First-principles data

r2SCAN+rVV10 predicts that tetragonal AuCsI3 perovskite(112) surface (I4/mmm) (outermost layer I, subsurface I and Cs2Au2I2) has a surface energy γ of 0.2 J m⁻².

r2SCAN predicts that monoclinic Fe2Mn6V7(100) surface (P2/m) has a surface energy γ of 2.3 J m⁻².

r2SCAN+rVV10 predicts that a (112)-oriented surface of tetragonal cadmium chloride (CdCl2) (I-42d) has a surface energy γ of 0.2 J m⁻².

r2SCAN+rVV10 gives the (100) surface of Zn4SeS3 (P-43m) a surface energy γ of 0.9 J m⁻².

r2SCAN predicts that the (20-1) surface of Au5Zn (C2/m) has a surface energy γ of 0.9 J m⁻².

PET-OMat-S (machine-learned potential) gives the (001) surface of W2Pt4Ni3 (C2/m) (15.1 Å film) a surface energy γ of 2.2 J m⁻².

r2SCAN+U predicts that the (10-14) surface of LiVF3 (R3c) (remark: may be polar) has a surface energy γ of 1.0 J m⁻².

r2SCAN+rVV10 predicts that the (101) surface of In2TeS4 (I4/m) (ending in S over In, S and Te) has a surface energy γ of 0.5 J m⁻².

r2SCAN predicts that the (100) surface of Nd2PtO4 (Cmce) has a surface energy γ of 1.4 J m⁻².

r2SCAN+rVV10 predicts that the (101) surface of Pb9TiO11 (P4) has a surface energy γ of 0.5 J m⁻².

r2SCAN gives orthorhombic NiMoB(001) surface (Pnma) (no spin) a surface energy γ of 3.2 J m⁻².

r2SCAN+rVV10 predicts that tetragonal GaN5O14(121) surface (I-4) (remark: perhaps lowered by a distortion) has a surface energy γ of 0.2 J m⁻².

r2SCAN predicts that Al3Ga2Lu3O12 garnet(100) surface has a surface energy γ of 1.7 J m⁻².

r2SCAN predicts that the (10-12) surface of Pt2TiO6 (P-31m) (remark: may be polar) has a surface energy γ of 1.3 J m⁻².

r2SCAN predicts that monoclinic TlKO(100) surface (C2/m) (outermost layer K, subsurface Tl) has a surface energy γ of 0.2 J m⁻².

r2SCAN predicts that rhombohedral Hf3Cs3Ge3SbO16(11-20) surface (R3m) (remark: perhaps lowered by a distortion) has a surface energy γ of 1.1 J m⁻².